DFT results

monoclinic Li3UO4 (space group P2/c, no. 13) / DFT-r2SCAN / net spin moment: 0.1 μB/atom
rhombohedral ScGaB2O6 (space group R-3, no. 148) / HSE06+BSE / ground-state direct-exciton binding energy: 1.155 eV / photon energy of the first optically allowed exciton resonance: 5.570 eV / index of refraction at 589 nm (excitons included): 1.974
K9Eu3Si12O32F2 (space group P-1) / DFT-r2SCAN / E_f: -2.9 eV/atom
monoclinic AgZnAsS3 (space group Cc, no. 9), point defect V(As)^0, arsenic chemical potential at its upper limit / DFT-r2SCAN / formation energy: 2.4 eV
orthorhombic MgSnO2F2 (space group Pmma, no. 51) / DFT-r2SCAN / volume per atom: 12 Å^3/atom
amorphous Al2O3, Rh on Al's site, mean over sites / DFT-HSE06 (remark: this method missed its lab check; a learned potential made the glass; often inside a band) / -1 → -2 charge transition level above the valence band top, atoms fixed in the relaxed structure of charge state -1: 6.07 eV / vertical charge transition level below the CBM, charge -1 to -2: -0.57 eV
tetragonal Ti3Co2Al (space group P4/mmm, no. 123) / DFT-r2SCAN / mean Ti Bader volume: 10.9 Å^3 / mean Co Bader volume: 17.0 Å^3 / mean Al Bader volume: 19.1 Å^3
Ti2PdAgGa4 (space group Amm2) / DFT-PBEsol / E_f: -0.3 eV/atom